formula  symmetry  functional  result
orthorhombic strontium silver aluminum silicide (SrAgAl$_{2}$Si)  Imm2, orthorhombic  DFT (r2SCAN)  real relative permittivity (n² − k²) at 633 nm 6.8; imaginary part of the dielectric function at 633 nm 19
orthorhombic cesium telluride (Cs$_{2}$Te$_{5}$)  Cmcm, orthorhombic  HSEsol  V/N 41.0 Å³/atom
rhombohedral intermetallic Co$_{2}$CuAl$_{2}$  R$\bar{3}$m, rhombohedral  DFT (r2SCAN)  unit-cell edge length a 2.673 Å; cell length c 30.60 Å
cubic intermetallic TaMnIrGa  F$\bar{4}$3m, cubic  DFT (r2SCAN)  d$_{NN}$(Ir–Ga) 2.64 Å; d$_{NN}$(Ta–Mn) 2.64 Å